Formula	Space group	System	Theory	Result
cesium potassium neptunium chloride (CsKNpCl6)	P-31c	237Np Mössbauer parameters	r²SCAN	neptunium isomer shift referenced to NpAl2 -5 mm/s
InScTeO6	P312	-	r²SCAN shifted to the HSE06 gap	photon energy hν at the 1 per micron onset of direct absorption 4.63 eV; calculated excess of the optical onset over the energy gap 0.09 eV; photon energy hν at the 10 per micron onset of direct absorption 5.26 eV; direct-transition absorption coefficient α(589 nm) 0.00 per μm; η_max of an ideal 0.5 μm thick solar cell (direct transitions only) 0.0 %
Bi2OS2	P4/nmm	-	HSE06+D3	lowest optical phonon frequency at Γ (imaginary shown as negative) 15.59 cm⁻¹
AgTl2ICl6	C2/m	-	r²SCAN+rVV10	average Bader volume of Tl 36.7 Å³; average Bader volume of Ag 17.7 Å³; average Bader volume of I 27.5 Å³; average Bader volume of Cl 31.3 Å³
Zr-Mn-Fe compound ZrMnFe	Pm	-	r²SCAN	unscreened plasma frequency 1.71 eV; Fermi velocity vF (rms) 1.70 ×10⁵ m/s; product of electrical resistivity ρ and carrier mean free path λ 31.0 ×10⁻¹⁶ Ω m²; ħω_p,min 1.59 eV; maximum Drude plasma frequency 1.85 eV; best-axis ρλ 27.2 ×10⁻¹⁶ Ω m²
Mn-Fe-Ga compound MnFe2Ga3	Cmmm	-	r²SCAN	bulk modulus B0 127 GPa
Ta(110) on TiAl-terminated Ti3AlC(001) (antiperovskite type)	-	-	r²SCAN+rVV10	separation work 3.47 J/m^2; W_adh (upper limit 2 × metal surface energy) 3.47 J/m^2; angle of contact 77.7 deg; interlayer distance at the interface 2.31 Å
1T-hafnium diselenide	-	-1.6% uniaxial strain along [11-20]	PET-OMAD-S+D3(BJ) (machine-learned potential)	lowest optical phonon frequency at Γ (imaginary shown as negative) 106.8 cm⁻¹
hafnium carbide (Hf2C)	P-3m1	-	MS2	DOS within ~0.4 eV of EF 0.701 states/eV per atom
tin telluride (Sn3Te4)	Pm-3m	-	r²SCAN+rVV10	cell volume per atom 32.6 Å³ per atom
CsK5F6	C2/m	-	r²SCAN	first-neighbor distance r(K–F) 2.57 Å; first-neighbor distance r(Cs–F) 2.87 Å
manganese(II) metaphosphate	C2/c	-	r²SCAN+U	specific heat at constant volume at 298 K 0.670 J g⁻¹ K⁻¹
Ag5PO4Te	P4/nmm	n-type carriers	HSE06+SOC	highest power factor normalised by the relaxation time at 300 K 2.2 ×10¹⁰ W/(m K² s); highest power factor normalised by the relaxation time at 600 K 6.3 ×10¹⁰ W/(m K² s); highest power factor normalised by the relaxation time at 900 K 11 ×10¹⁰ W/(m K² s)
C15H15FN2OS	Cc	-	r²SCAN+rVV10	C46 -2.3 GPa
Zn2Mg2SiN4	I-42m	-	r²SCAN	net spin moment 0.00 μB per atom
Nb-V-Al compound Nb6VAl	Pm-3	Hf substituting for vanadium (Hf_V), 1 in 4	r²SCAN	lattice parameter along the a axis 5.195 Å; ⟨dNN⟩ (dopant site, 12-fold coordination) 2.966 Å; ΔV_atom/V_atom 1.503 %
yavapaiite-type SrGeP2O8	C2/m	+0.5% uniaxial strain along [010]	r²SCAN	lowest optical phonon frequency at Γ (imaginary shown as negative) 57.17 cm⁻¹; one-third of the trace of the high-frequency dielectric tensor 2.807; isotropically averaged refractive index n(λ → ∞) 1.675
Ti-Mn-In compound Ti5Mn4In	P4/mmm	-	r²SCAN	Ti 3d electron count per atom (filled states) 2.9; occupied Ti 3d band center relative to the Fermi level -1.78 eV; Mn 3d electron count per atom (filled states) 5.9; occupied Mn 3d band center relative to the Fermi level -1.78 eV; In 5s electron count per atom (filled states) 1.1; occupied In 5s band center relative to the Fermi level -6.45 eV
GaSO4F	P-1	-	r²SCAN	electron Fröhlich coupling constant 2.65; electron polaron stabilization energy 181 meV; polaron-renormalized electron effective mass 1.0 m_e; averaged LO-phonon energy ELO 66 meV
NbTeS4	P-1	-	r²SCAN+rVV10	χ (monolayer) 4.71 eV; out-of-plane distance between a layer's outermost nuclei 3.79 Å; basal spacing of the crystal 5.55 Å; minimum interlayer atom–atom distance 3.34 Å
Hf2N2O	I4/mmm	-	PET-OMAD-S (machine-learned potential)	modulus of rigidity (Hill average) 41.05 GPa; Young's modulus E in the Hill approximation 113.8 GPa; single-crystal elastic constant C11 204.2 GPa; single-crystal elastic constant C12 143.9 GPa; single-crystal elastic constant C13 134.9 GPa; single-crystal elastic constant C33 269.5 GPa
Au2BaGeSe4	I222	at 300 K	r²SCAN+rVV10	grain-interior phonon thermal conductivity parallel to a at 100 nm grain size 1.2 W/(m K); intragrain lattice thermal conductivity along b for a grain size of 100 nm 0.39 W/(m K); phonon thermal conductivity in the c direction inside one 100 nm grain 0.82 W/(m K)
AlGaCu2Se2S2	C2	-	r²SCAN+SOC	undoped electrical conductivity over relaxation time along the best-conducting direction at 900 K 0.0020 ×10¹⁸ per Ω m s; undoped conductivity-to-relaxation-time ratio in the second most conductive principal direction at 900 K 0.0019 ×10¹⁸ per Ω m s; undoped σ/τ along the least conducting axis at 900 K 0.0018 ×10¹⁸ per Ω m s
barium yttrium fluoride (BaYF5)	C2/c	-	r²SCAN	m*_DOS (electrons) 6.5 m_e; NC (300 K) 4.2e+20 per cm³; spacing of the two lowest CBs 0.00 eV; valence-band hole effective mass 6.8 m_e; density of states effective mass of holes 5.7 m_e; NV (300 K) 3.4e+20 per cm³